Simulation summary

Q: What does r2SCAN, harmonic give for HfZr7O12S4 (P222_1)?
A: The ratio of the lowest phonon gap's upper edge to its lower (1 if there is no gap) by r2SCAN is 1, the zero-point energy by r2SCAN is 62.9 meV per atom and the vibrational entropy at 298 K by r2SCAN is 468 J/(mol K).

Task: estimate the r2SCAN, harmonic result for cristobalite-type BPO4 (I-4) (element: B).
Answer: ratio of the lowest phonon gap's upper edge to its lower (1 if there is no gap) by r2SCAN 1.01, zero-point energy by r2SCAN 120.9 meV per atom, vibrational entropy at 298 K by r2SCAN 60.6 J/(mol K), mean frequency of B's vibrations by r2SCAN 842 cm⁻¹, mean force constant of B by r2SCAN 498 N/m and root-mean-square displacement of B along one axis at 0 K by r2SCAN 0.0501 Å

Q: What does r2SCAN, harmonic give for Mg2NbN3 (P2_1/c)?
A: The ratio of the lowest phonon gap's upper edge to its lower (1 if there is no gap) by r2SCAN is 1, the zero-point energy by r2SCAN is 73.8 meV per atom and the vibrational entropy at 298 K by r2SCAN is 93.0 J/(mol K).

Task: estimate the r2SCAN, harmonic result for V2Ni2Pt (Immm).
Answer: ratio of the lowest phonon gap's upper edge to its lower (1 if there is no gap) by r2SCAN 1, zero-point energy by r2SCAN 34.9 meV per atom and vibrational entropy at 298 K by r2SCAN 150.5 J/(mol K)

Task: estimate the r2SCAN+rVV10, harmonic result for IrSb2 (P2_1/c) (element: Sb).
Answer: ratio of the lowest phonon gap's upper edge to its lower (1 if there is no gap) by r2SCAN 1, zero-point energy by r2SCAN 28.6 meV per atom, vibrational entropy at 298 K by r2SCAN 103.8 J/(mol K), mean frequency of Sb's vibrations by r2SCAN 159 cm⁻¹, mean force constant of Sb by r2SCAN 200 N/m and root-mean-square displacement of Sb along one axis at 0 K by r2SCAN 0.0317 Å

Task: estimate the r2SCAN+rVV10, harmonic result for ScMo2S4Cl3 (P312).
Answer: ratio of the lowest phonon gap's upper edge to its lower (1 if there is no gap) by r2SCAN 1.06, zero-point energy by r2SCAN 47.1 meV per atom and vibrational entropy at 298 K by r2SCAN 255 J/(mol K)

Task: estimate the r2SCAN, harmonic result for LaNi2Al3 (Cmcm) (element: Ni).
Answer: ratio of the lowest phonon gap's upper edge to its lower (1 if there is no gap) by r2SCAN 1.03, zero-point energy by r2SCAN 41.7 meV per atom, vibrational entropy at 298 K by r2SCAN 163.2 J/(mol K), mean frequency of Ni's vibrations by r2SCAN 195 cm⁻¹, mean force constant of Ni by r2SCAN 146 N/m and root-mean-square displacement of Ni along one axis at 0 K by r2SCAN 0.0408 Å

Q: What does r2SCAN, harmonic give for La3ThSi8 (P6/mmm)?
A: The ratio of the lowest phonon gap's upper edge to its lower (1 if there is no gap) by r2SCAN is 1, the zero-point energy by r2SCAN is 36.3 meV per atom and the vibrational entropy at 298 K by r2SCAN is 378 J/(mol K).

Task: estimate the harmonic phonons (r2SCAN, with PBEsol's Born charges) result for GdMgBO4 (Pnma).
Answer: ratio of the lowest phonon gap's upper edge to its lower (1 if there is no gap) by r2SCAN 1.06, zero-point energy by r2SCAN 85.2 meV per atom, vibrational entropy at 298 K by r2SCAN 108.5 J/(mol K) and harmonic heat capacity at 298 K by r2SCAN 116.9 J/(mol K)

Q: What does r2SCAN, harmonic give for CaPd5 (P6/mmm)?
A: The ratio of the lowest phonon gap's upper edge to its lower (1 if there is no gap) by r2SCAN is 1, the zero-point energy by r2SCAN is 25.4 meV per atom and the vibrational entropy at 298 K by r2SCAN is 232.8 J/(mol K).

Q: What does r2SCAN+rVV10, harmonic give for RuW7S16 (Amm2)?
A: The ratio of the lowest phonon gap's upper edge to its lower (1 if there is no gap) by r2SCAN is 1.18, the zero-point energy by r2SCAN is 51.7 meV per atom and the vibrational entropy at 298 K by r2SCAN is 547 J/(mol K).

Task: estimate the r2SCAN+rVV10, harmonic result for Ba2CaBi2 (Pnma).
Answer: ratio of the lowest phonon gap's upper edge to its lower (1 if there is no gap) by r2SCAN 1.22, zero-point energy by r2SCAN 16.0 meV per atom and vibrational entropy at 298 K by r2SCAN 255.0 J/(mol K)

Task: estimate the r2SCAN, harmonic result for ThTiO4 (I4_1/a).
Answer: ratio of the lowest phonon gap's upper edge to its lower (1 if there is no gap) by r2SCAN 1.04, zero-point energy by r2SCAN 64.2 meV per atom and vibrational entropy at 298 K by r2SCAN 123.6 J/(mol K)

Task: estimate the r2SCAN+D4, harmonic result for Si2Te (Cmcm).
Answer: ratio of the lowest phonon gap's upper edge to its lower (1 if there is no gap) by r2SCAN 1, zero-point energy by r2SCAN 46.4 meV per atom and vibrational entropy at 298 K by r2SCAN 88.5 J/(mol K)

Task: estimate the r2SCAN+D4, harmonic result for GeTeS (P2_1/c).
Answer: ratio of the lowest phonon gap's upper edge to its lower (1 if there is no gap) by r2SCAN 1.25, zero-point energy by r2SCAN 32.5 meV per atom and vibrational entropy at 298 K by r2SCAN 114.0 J/(mol K)

In the lab, ThRu (Cmcm) shows a standard entropy of 61.3 J/(mol K) (orthorhombic, 298 K).
Task: estimate the r2SCAN, harmonic result for CrB-type ThRu.
Answer: ratio of the lowest phonon gap's upper edge to its lower (1 if there is no gap) by r2SCAN 1, zero-point energy by r2SCAN 18.4 meV per atom and vibrational entropy at 298 K by r2SCAN 90.6 J/(mol K)

Q: What does r2SCAN, harmonic give for NaTaN2 (I-42d)?
A: The ratio of the lowest phonon gap's upper edge to its lower (1 if there is no gap) by r2SCAN is 1.12, the zero-point energy by r2SCAN is 65.7 meV per atom and the vibrational entropy at 298 K by r2SCAN is 90.4 J/(mol K).

In experiments on MgO (cubic, Fm-3m), the standard entropy is 27 J/(mol K).
Q: What does r2SCAN, harmonic give for h-MgO?
A: The ratio of the lowest phonon gap's upper edge to its lower (1 if there is no gap) by r2SCAN is 1, the zero-point energy by r2SCAN is 75.8 meV per atom and the vibrational entropy at 298 K by r2SCAN is 27.4 J/(mol K).

Task: estimate the r2SCAN, harmonic result for TaNbNi6 (P4/mmm).
Answer: ratio of the lowest phonon gap's upper edge to its lower (1 if there is no gap) by r2SCAN 1, zero-point energy by r2SCAN 35.3 meV per atom, vibrational entropy at 298 K by r2SCAN 233.6 J/(mol K) and harmonic heat capacity per volume at 298 K by r2SCAN 3.2 MJ/(m³·K)

Task: estimate the r2SCAN, harmonic result for PrNiSbO6 (P312) (element: Ni).
Answer: ratio of the lowest phonon gap's upper edge to its lower (1 if there is no gap) by r2SCAN 1.04, zero-point energy by r2SCAN 72.5 meV per atom, vibrational entropy at 298 K by r2SCAN 162.9 J/(mol K), mean frequency of Ni's vibrations by r2SCAN 369 cm⁻¹, mean force constant of Ni by r2SCAN 571 N/m and root-mean-square displacement of Ni along one axis at 0 K by r2SCAN 0.0335 Å

Task: estimate the r2SCAN, harmonic result for ScNi2Ge (Fm-3m).
Answer: ratio of the lowest phonon gap's upper edge to its lower (1 if there is no gap) by r2SCAN 1.43, zero-point energy by r2SCAN 30.0 meV per atom and vibrational entropy at 298 K by r2SCAN 139.6 J/(mol K)

Q: What does r2SCAN, harmonic give for Li2Cd2O3 (R-3m)?
A: The ratio of the lowest phonon gap's upper edge to its lower (1 if there is no gap) by r2SCAN is 1, the zero-point energy by r2SCAN is 57.9 meV per atom and the vibrational entropy at 298 K by r2SCAN is 149.1 J/(mol K).

Q: What does r2SCAN, harmonic give for CaLa2Bi2 (P4/mbm)?
A: The ratio of the lowest phonon gap's upper edge to its lower (1 if there is no gap) by r2SCAN is 1.21, the zero-point energy by r2SCAN is 17.8 meV per atom and the vibrational entropy at 298 K by r2SCAN is 232.0 J/(mol K).

Task: estimate the r2SCAN, harmonic result for LiMo3N4 (R3m).
Answer: ratio of the lowest phonon gap's upper edge to its lower (1 if there is no gap) by r2SCAN 1.02, zero-point energy by r2SCAN 75.8 meV per atom and vibrational entropy at 298 K by r2SCAN 115.2 J/(mol K)

Task: estimate the r2SCAN, harmonic result for Sc2Ir3Al9 (C2/c).
Answer: ratio of the lowest phonon gap's upper edge to its lower (1 if there is no gap) by r2SCAN 1.08, zero-point energy by r2SCAN 45.7 meV per atom and vibrational entropy at 298 K by r2SCAN 349 J/(mol K)

Q: What does harmonic phonons (r2SCAN+rVV10, with PBEsol+U's Born charges) give for RbUO3 (Pm-3m)?
A: The ratio of the lowest phonon gap's upper edge to its lower (1 if there is no gap) by r2SCAN is 1.66, the zero-point energy by r2SCAN is 45.7 meV per atom, the vibrational entropy at 298 K by r2SCAN is 136.0 J/(mol K), the harmonic heat capacity at 298 K by r2SCAN is 108.5 J/(mol K) and the frequency of the octahedra's tilt (negative if imaginary) by r2SCAN is 121 cm⁻¹.

Q: What does r2SCAN, harmonic give for CaRu2Ge2 (I4/mmm)?
A: The ratio of the lowest phonon gap's upper edge to its lower (1 if there is no gap) by r2SCAN is 1, the zero-point energy by r2SCAN is 34.2 meV per atom and the vibrational entropy at 298 K by r2SCAN is 154.0 J/(mol K).

Task: estimate the r2SCAN+rVV10, harmonic result for KBi2VO6 (Cc).
Answer: ratio of the lowest phonon gap's upper edge to its lower (1 if there is no gap) by r2SCAN 1.04, zero-point energy by r2SCAN 56.6 meV per atom and vibrational entropy at 298 K by r2SCAN 269 J/(mol K)

Q: What does r2SCAN+rVV10, harmonic give for Tl3PrS3 (R-3)?
A: The ratio of the lowest phonon gap's upper edge to its lower (1 if there is no gap) by r2SCAN is 1.15, the zero-point energy by r2SCAN is 22.7 meV per atom and the vibrational entropy at 298 K by r2SCAN is 317.8 J/(mol K).

Experimentally, Bi2O2(SeO3) (Aem2) has a standard entropy of 240 J/(mol K) (polycrystal, 298.15 K, decomposition equilibrium).
Task: estimate the r2SCAN+rVV10, harmonic result for α-Bi2O2(SeO3) (Aem2).
Answer: ratio of the lowest phonon gap's upper edge to its lower (1 if there is no gap) by r2SCAN 1.05, zero-point energy by r2SCAN 54.6 meV per atom and vibrational entropy at 298 K by r2SCAN 221.6 J/(mol K)

Task: estimate the r2SCAN, harmonic result for pyrochlore La2Sn2O7.
Answer: ratio of the lowest phonon gap's upper edge to its lower (1 if there is no gap) by r2SCAN 1.14, zero-point energy by r2SCAN 60.2 meV per atom and vibrational entropy at 298 K by r2SCAN 232 J/(mol K)

Task: estimate the r2SCAN, harmonic result for Lu2InSi2 (P4/mbm).
Answer: ratio of the lowest phonon gap's upper edge to its lower (1 if there is no gap) by r2SCAN 1.65, zero-point energy by r2SCAN 31.8 meV per atom and vibrational entropy at 298 K by r2SCAN 175.0 J/(mol K)